1. rhombohedral Ba$_{2}$Bi in R$\bar{3}$m: r2SCAN mass per unit volume 4.47 g/cm³, energy above the convex hull of competing phases 139 meV/atom, cohesion energy 3.00 eV per atom, DOS at E$_{F}$ 0.25 per eV per atom
2. orthorhombic TiRh$_{2}$Pd$_{2}$ in Cmmm: r2SCAN mass per unit volume 10.80 g/cm³, energy above the convex hull of competing phases 0 meV/atom, cohesion energy 5.31 eV per atom, DOS at E$_{F}$ 0.71 per eV per atom
3. monoclinic La$_{10}$Ru$_{5}$Cl$_{4}$ in C2/m: r2SCAN+rVV10 mass per unit volume 6.21 g/cm³, energy above the convex hull of competing phases 43 meV/atom, cohesion energy 5.26 eV per atom, DOS at E$_{F}$ 0.53 per eV per atom
4. rhombohedral Li$_{4}$ZnSi$_{2}$ in R$\bar{3}$m: LDA mass per unit volume 2.37 g/cm³, DOS at E$_{F}$ 0.12 per eV per atom
5. monoclinic ZrBr in C2/m: PBE mass per unit volume 5.32 g/cm³, energy above the convex hull of competing phases 171 meV/atom, cohesion energy 4.63 eV per atom, DOS at E$_{F}$ 0.64 per eV per atom
6. orthorhombic Ag$_{3}$TaS$_{4}$ in Pmn2$_{1}$: r2SCAN mass per unit volume 5.60 g/cm³, energy above the convex hull of competing phases 5 meV/atom, cohesion energy 4.12 eV per atom
7. monoclinic Y$_{2}$MnCrO$_{6}$ in P2$_{1}$/c: r2SCAN+U mass per unit volume 5.68 g/cm³, energy above the convex hull of competing phases 6 meV/atom
8. hexagonal K$_{4}$Ra$_{2}$PbAs$_{4}$ in P6$_{3}$cm: r2SCAN+rVV10 mass per unit volume 4.61 g/cm³, energy above the convex hull of competing phases 1 meV/atom, cohesion energy 2.79 eV per atom
9. tetragonal CoO$_{2}$ in I4/m: r2SCAN mass per unit volume 4.86 g/cm³, energy above the convex hull of competing phases 32 meV/atom, cohesion energy 4.56 eV per atom
10. tetragonal Ir2ZnB2 in #139: r2SCAN mass per unit volume 14.10 g/cm³, energy above the convex hull of competing phases -82 meV/atom, cohesion energy 5.97 eV per atom, DOS at E$_{F}$ 0.13 per eV per atom
11. monoclinic LiMgMnTe$_{3}$ in Cm: r2SCAN mass per unit volume 4.10 g/cm³, energy above the convex hull of competing phases 120 meV/atom, cohesion energy 2.95 eV per atom, DOS at E$_{F}$ 0.40 per eV per atom
12. hexagonal Pt$_{6}$HgIn$_{5}$ in P$\bar{6}$m2: r2SCAN+rVV10 mass per unit volume 13.26 g/cm³, energy above the convex hull of competing phases 32 meV/atom, cohesion energy 4.73 eV per atom, DOS at E$_{F}$ 0.30 per eV per atom
13. orthorhombic LaNi$_{4}$Cd in Pmma: r2SCAN mass per unit volume 8.58 g/cm³, energy above the convex hull of competing phases 45 meV/atom, cohesion energy 4.14 eV per atom, DOS at E$_{F}$ 0.74 per eV per atom
14. monoclinic AgF$_{3}$ in C2/c: r2SCAN mass per unit volume 4.73 g/cm³, cohesion energy 2.52 eV per atom
15. MgSeO3 in Pnma: r2SCAN mass per unit volume 4.42 g/cm³, energy above the convex hull of competing phases 37 meV/atom, cohesion energy 4.31 eV per atom
16. cubic Li$_{2}$Sb in F$\bar{4}$3m: r2SCAN mass per unit volume 3.64 g/cm³, energy above the convex hull of competing phases 275 meV/atom, cohesion energy 2.29 eV per atom, DOS at E$_{F}$ 0.52 per eV per atom [experiment: Li2Sb (Mg2Ga type, P-62c): density = 3.79 g/cm³ (directly measured density)]